Calculated properties

r²SCAN+rVV10 with HSE06 band edges run on Nb(100)/cubic GeTe(100) stack (remark: this method failed a lab check: a barrier's change between two metals on one substrate) finished: Ec − EF at the interface = 0.430 eV, EF − Ev at the interface = -0.148 eV
r²SCAN with HSE06 band edges run on Ge(100)–Y5Ge3 interface finished: Ec − EF at the interface = 0.324 eV, EF − Ev at the interface = 0.328 eV
r²SCAN with HSE06 band edges run on AlGaN2(0001)–AuGa interface (remark: this method failed its lab check) finished: Ec − EF at the interface = 1.68 eV, EF − Ev at the interface = 2.50 eV
DFT (r2SCAN) run on Si(001)/TiN(001) heterointerface with P atoms occupying Si sites, 1.35×10¹⁴/cm² (remark: an idealized interface; this method failed its lab check) finished: electron barrier height = 0.27 eV, φB,p = 0.51 eV
r²SCAN with HSE06 band edges run on 4H-SiC(0001)–Tb interface (remark: this method failed its lab check; 4f levels left out) finished: Ec − EF at the interface = 1.25 eV, EF − Ev at the interface = 1.88 eV; vs expt.: Tb on SiC (3C): Schottky barrier for electrons = 0.35 eV (n-type, as-deposited contact)
r²SCAN+rVV10 with HSE06 band edges run on Ir(111) on Ga2O3(01−12) (corundum structure) finished: Ec − EF at the interface = 1.74 eV; vs expt.: Ir on Ga2O3 (β): Schottky barrier for electrons = 1.29 eV (n-type, e-beam evaporated contact, ideality factor 1.45, I-V)
r²SCAN with HSE06 band edges run on 4H-SiC(000-1)–α-FeSi2 interface (remark: this method failed its lab check) finished: Ec − EF at the interface = 1.14 eV, EF − Ev at the interface = 2.00 eV
r²SCAN with HSE06 band edges run on AlGaN2(0001)–CrB interface (remark: this method failed its lab check) finished: Ec − EF at the interface = 2.11 eV, EF − Ev at the interface = 2.08 eV